{"compound": "orthorhombic YLa2SbO7", "space_group": "Imma, orthorhombic", "method": "DFT-r2SCAN", "shear modulus of elasticity [GPa]": 81.7, "Young modulus [GPa]": 209, "Poisson's ratio (μ)": 0.28, "volumetric mass density [g cm⁻³]": 6.19, "K [GPa]": 155, "elastic anisotropy (universal index)": 0.10}
{"compound": "hexagonal aluminium monotelluride", "space_group": "P6_3/mmc, hexagonal", "method": "r2SCAN+rVV10", "shear modulus of elasticity [GPa]": 15.7, "Young modulus [GPa]": 39.0, "Poisson's ratio (μ)": 0.24, "volumetric mass density [g cm⁻³]": 4.09, "K [GPa]": 22.0, "elastic anisotropy (universal index)": 2.5}
{"compound": "tetragonal PdRhLaP2", "space_group": "P4/nmm, tetragonal", "method": "DFT-r2SCAN", "shear modulus of elasticity [GPa]": 60.5, "Young modulus [GPa]": 159, "Poisson's ratio (μ)": 0.31, "volumetric mass density [g cm⁻³]": 7.78, "K [GPa]": 143, "elastic anisotropy (universal index)": 0.13}
{"compound": "rhombohedral Sc3S2", "space_group": "R-3m, rhombohedral", "method": "DFT-r2SCAN", "shear modulus of elasticity [GPa]": 48, "Young modulus [GPa]": 123}
{"compound": "tetragonal Co4La3B4N3", "space_group": "I4/mmm, tetragonal", "method": "DFT-r2SCAN", "shear modulus of elasticity [GPa]": 84, "Young modulus [GPa]": 218}
{"compound": "TiMoAl6", "space_group": "P4/mmm", "method": "DFT-r2SCAN", "shear modulus of elasticity [GPa]": 106, "Young modulus [GPa]": 251, "Poisson's ratio (μ)": 0.19, "volumetric mass density [g cm⁻³]": 4.19, "K [GPa]": 134, "elastic anisotropy (universal index)": 0.42}
{"compound": "hexagonal Hf3GaN2", "space_group": "P6_3/mmc, hexagonal", "method": "r2SCAN+rVV10", "shear modulus of elasticity [GPa]": 133, "Young modulus [GPa]": 327}
{"compound": "ScNi5As", "space_group": "P4/mmm", "method": "DFT-r2SCAN", "shear modulus of elasticity [GPa]": 67.6, "Young modulus [GPa]": 178, "Poisson's ratio (μ)": 0.32, "volumetric mass density [g cm⁻³]": 7.71, "K [GPa]": 166, "elastic anisotropy (universal index)": 0.17}
{"compound": "triclinic MoNb2Ta2Ti4", "space_group": "P-1, triclinic", "method": "DFT-r2SCAN", "shear modulus of elasticity [GPa]": 48.8, "Young modulus [GPa]": 133, "Poisson's ratio (μ)": 0.36, "volumetric mass density [g cm⁻³]": 8.91, "K [GPa]": 156, "elastic anisotropy (universal index)": 0.19}
{"compound": "triclinic rubidium niobate", "method": "DFT-r2SCAN", "shear modulus of elasticity [GPa]": 21.6, "Young modulus [GPa]": 55.9, "Poisson's ratio (μ)": 0.29, "volumetric mass density [g cm⁻³]": 4.30, "K [GPa]": 39.5, "elastic anisotropy (universal index)": 1.5}
{"compound": "orthorhombic Tb3PSe2", "space_group": "Immm, orthorhombic", "method": "DFT-r2SCAN", "shear modulus of elasticity [GPa]": 52, "Young modulus [GPa]": 130}
{"compound": "tetragonal Nb2Ba3O5S2", "space_group": "I4/mmm, tetragonal", "method": "DFT-r2SCAN", "shear modulus of elasticity [GPa]": 59.1, "Young modulus [GPa]": 148, "Poisson's ratio (μ)": 0.26, "volumetric mass density [g cm⁻³]": 5.86, "K [GPa]": 95.9, "elastic anisotropy (universal index)": 0.98}
{"compound": "cubic InAuAgHf", "space_group": "F-43m, cubic", "method": "DFT-r2SCAN", "shear modulus of elasticity [GPa]": 27.6, "Young modulus [GPa]": 77.4, "Poisson's ratio (μ)": 0.40, "volumetric mass density [g cm⁻³]": 13.1, "K [GPa]": 134, "elastic anisotropy (universal index)": 9.8}
{"compound": "monoclinic Ag2Te2S", "space_group": "C2/m, monoclinic", "method": "r2SCAN+rVV10", "shear modulus of elasticity [GPa]": 8, "Young modulus [GPa]": 23}
{"compound": "monoclinic SnCuBa", "space_group": "C2/m, monoclinic", "method": "DFT-r2SCAN", "shear modulus of elasticity [GPa]": 15.2, "Young modulus [GPa]": 40.2, "Poisson's ratio (μ)": 0.32, "volumetric mass density [g cm⁻³]": 5.91, "K [GPa]": 36.0, "elastic anisotropy (universal index)": 2.0}
{"compound": "hexagonal Mg3Ca", "space_group": "P6_3/mmc, hexagonal", "method": "DFT-r2SCAN", "shear modulus of elasticity [GPa]": 11.6, "Young modulus [GPa]": 30.9, "Poisson's ratio (μ)": 0.34, "volumetric mass density [g cm⁻³]": 1.75, "K [GPa]": 31.3, "elastic anisotropy (universal index)": 4.4}